Computed values

LaCoBr (lanthanum cobalt bromide) (space group P-3m1), double counting: following, kelvin: 600 | PBEsol+DMFT at 600 K | magnetic ions' share of the states at the poorer edge of the gap by DMFT, taken as 0 if there is no gap or a wide band sets it 0.0 % | electronic heat capacity coefficient by DMFT 14.1 mJ/(mol K²)
1T-VS2 (space group P-3m1), double counting: fixed, kelvin: 600 | PBEsol+DMFT at 600 K with a fixed double counting | magnetic ions' share of the states at the poorer edge of the gap by DMFT, taken as 0 if there is no gap or a wide band sets it 0.0 % | electronic heat capacity coefficient by DMFT 11.4 mJ/(mol K²)
Ni2VS4 (nickel vanadium sulfide) (space group C2/m), double counting: fixed, kelvin: 600 | PBEsol+DMFT at 600 K with a fixed double counting | magnetic ions' share of the states at the poorer edge of the gap by DMFT, taken as 0 if there is no gap or a wide band sets it 0.0 % | electronic heat capacity coefficient by DMFT 21.0 mJ/(mol K²)
O1-CoO2, double counting: following, kelvin: 600 | PBEsol+DMFT at 600 K | magnetic ions' share of the states at the poorer edge of the gap by DMFT, taken as 0 if there is no gap or a wide band sets it 0.0 % | electronic heat capacity coefficient by DMFT 18.9 mJ/(mol K²)